Simulation summary

compound	symmetry	theory	result
InGa6As7	R3m	DFT-r2SCAN	cell volume V (hexagonal axes) 989.7 Å³; number of atoms in the cell 42; volume per atom 23.56 Å³
orthorhombic Pb2InN	Cmcm	DFT-PBE	cell volume V 386.4 Å³; number of formula units Z 4
monoclinic Ca2TiSe4	P2/c	DFT-r2SCAN	cell volume V (56 atoms) 1460 Å³
tetragonal Pd5BiSe2	I4/mmm	DFT-r2SCAN	cell volume V (16 atoms) 317.3 Å³
tetragonal IrCuSn4	P4/mmm	MS-B86bl	cell volume V (Z = 1) 129.4 Å³; volume per atom 21.57 Å³
tetragonal Mn2CuGa	P4/mmm	DFT-PBEsol	cell volume V (Z = 1) 49.52 Å³
rhombohedral CsRbIn2Br3F3	R3m	DFT (LDA)	cell volume V (hexagonal axes, Z = 3) 766.5 Å³; volume per atom 25.55 Å³
trigonal ZrSSe	P3m1	optB88-vdW	cell volume V (Z = 1) 73.33 Å³; volume per atom 24.44 Å³
monoclinic MgGeN2	Cm	TPSS	cell volume V (16 atoms) 190.0 Å³
trigonal Ga3Al3N4As2	P3m1	DFT-r2SCAN	cell volume V (12 atoms) 172.4 Å³; volume per atom 14.36 Å³
Y2TeSe2	C2/m	DFT-HSE06	cell volume V 618.9 Å³; number of formula units Z 4; volume per atom 30.94 Å³
SrSnMoO6	P312	DFT-PBE	cell volume V (9 atoms) 134.2 Å³
tetragonal GaPO4	I-4	MACE-MPA-0 (machine-learned potential)	cell volume V 192.2 Å³; number of atoms in the cell 12
chalcopyrite Ga2AsP	I-42d	DFT-PBEsol	cell volume V 341.2 Å³; number of formula units Z 4; volume per atom 21.32 Å³
tetragonal Ca3HfSnO7	I4mm	DFT-PBEsol	cell volume V (24 atoms) 325.2 Å³; volume per atom 13.55 Å³
triclinic AlGa3PAs2Sb	P1	DFT-HSE06	cell volume V 189.4 Å³; number of formula units Z 1; volume per atom 23.67 Å³